r2SCAN meta-GGA predicts that CuPt3Sc2Si4 [P-4m2] has a position of the reflectivity dip of 550 nm and a reflectivity at the bottom of the spectral dip of 41 %.

HSE06 hybrid DFT gives PaVO5 [C2/c] a calculated bandgap of 4.43 eV.

r2SCAN+U predicts that F12Ni3Rb4Tl [Im-3m] has a Rb 4p electron count per atom (filled states) of 6.0, an occupied Rb 4p band center relative to the valence band maximum of -9.67 eV, a Tl 6s electron count per atom (filled states) of 1.2, an occupied Tl 6s band center relative to the valence band maximum of -3.92 eV, a Tl 6p electron count per atom (filled states) of 0.5 and an occupied Tl 6p band center relative to the valence band maximum of -6.07 eV.

r2SCAN+rVV10 gives ScAlO3(110) (Pnma) on a Si2N2O(010) (Cmc2_1) substrate a work of separation of 2.81 J/m^2, a shortest interfacial contact distance of 1.60 Å and an interfacial dipole energy of -1.09 eV.

r2SCAN+rVV10 predicts that the BaPdSb(10-10) surface [P-6m2] (Ba termination above Sb) has a work function of 2.02 eV.

r2SCAN meta-GGA gives BiLi6NaO6 [R-3m] a calculated direct band gap of 2.17 eV and a calculated band gap including spin-orbit coupling of 2.20 eV.

r2SCAN+U gives a neutral Ba monovacancy (VBa) in BaFe4O7 [P6_3/m] (Ba-rich conditions) a change in total magnetic moment of 0.0 μ_B.

HSE06 hybrid DFT predicts that BaCa3Te4 [Pm-3m] (at the lattice parameters of BaSr3Te4) has a calculated lowest direct bandgap of 2.559 eV.

r2SCAN+rVV10 predicts that C22H14Cl2O [Pc] has an average QTAIM atomic volume of C of 10.5 Å^3, an average QTAIM atomic volume of H of 6.6 Å^3, an average QTAIM atomic volume of O of 15.2 Å^3 and an average QTAIM atomic volume of Cl of 30.8 Å^3.

r2SCAN meta-GGA gives LiNa3O6Zr2 [C2/m] a m_h at 2° to [100] of 2.7 m_e, a hole effective mass along b of 3.2 m_e and a m_h at 2° to the (001) plane normal of 8.7 m_e.

r2SCAN meta-GGA predicts that LaMnNiSi2 [I-4m2] has a net spin moment of 0.80 μB per atom.

r2SCAN+rVV10 gives BaCuSe4Te2 [I-42m] an unscreened plasma energy of the conduction electrons of 3.86 eV, a lowest bare plasma energy over all polarisations of 1.33 eV, a ħω of the lowest plasmon of 14.42 eV, a plasmonic quality factor −ε_1/ε_2 at 633 nm of 0.02, a solar-weighted absorptance of an optically thick sample of 54 % and a visible light transmission (VLT) through a 10 nm film of 55 %.